Pb4Zn3SnSe4Te4 (space group C2/m) by DFT (r2SCAN) → unit-cell volume 891.6 Å³, number of atoms in the cell 32, volume per atom 27.86 Å³
Al4TlAs5 (space group I-4, tetragonal) by r²SCAN+rVV10 → unit-cell volume 478.4 Å³, number of atoms in the cell 20
α-dimanganese silicate by DFT (r2SCAN) → unit-cell volume 322.0 Å³, number of atoms in the cell 28, volume per atom 11.50 Å³
AlPtF6 (space group C2/m, monoclinic) by rVV10 → unit-cell volume 202.1 Å³, number of formula units Z 2, volume per atom 12.63 Å³